{"formula": "rhombohedral TiSnSi8C10", "sg": "R3m", "xc": "PET-MAD-S 1.6 (machine-learned potential)", "unit cell volume (hexagonal axes) [Å³]": 671.0, "number of atoms in the cell": 60}
{"formula": "cubic Ba4GeP4", "sg": "P-43n", "xc": "r2SCAN+rVV10", "cell volume [Å³]": 2246, "number of atoms in the cell": 72}
{"formula": "rhombohedral Ca2Cd3Si", "sg": "R-3m", "xc": "PET-OMAD-S (machine-learned potential)", "volume of the conventional unit cell (hexagonal axes, Z = 3) [Å³]": 406.4}
{"formula": "triclinic BeGa2Te3Se", "sg": "P1", "xc": "GGA-PBEsol", "unit cell volume (7 atoms) [Å³]": 184.4}
{"formula": "orthorhombic Si4C3Ge", "sg": "Amm2", "xc": "MACE-MPA-0 (machine-learned potential)", "cell volume V (Z = 2) [Å³]": 206.4}
{"formula": "orthorhombic Ti4Mn2Ge5", "sg": "Ibam", "xc": "r²SCAN", "cell volume V (44 atoms) [Å³]": 664.8}
{"formula": "trigonal FrKAu2Te2", "sg": "P-3m1", "xc": "HSE06", "volume of the unit cell (6 atoms) [Å³]": 207.2}
{"formula": "Y4ScAg5", "sg": "P4/mmm", "xc": "r2SCAN+rVV10", "unit cell volume [Å³]": 226.6, "number of formula units Z": 1, "volume per atom [Å³]": 22.66}
{"formula": "Pd6CuAu2Zn3", "sg": "Cmmm", "xc": "r2SCAN+SOC", "volume of the unit cell (Z = 2) [Å³]": 350.0}
{"formula": "tetragonal Ga4AlSb5", "sg": "I-4m2", "xc": "PET-OMAD-S (machine-learned potential)", "unit cell volume [Å³]": 572.7, "number of formula units Z": 2, "volume per atom [Å³]": 28.63}
{"formula": "hexagonal CaSn2Bi2", "sg": "P63/mmc", "xc": "MACE-MPA-0 (machine-learned potential)", "unit cell volume [Å³]": 379.5, "number of atoms in the cell": 10, "volume per atom [Å³]": 37.95}
{"formula": "tetragonal Pt8Si3Ge", "sg": "P4/mmm", "xc": "GGA-PBE", "unit cell volume [Å³]": 193.5, "number of formula units Z": 1, "volume per atom [Å³]": 16.13}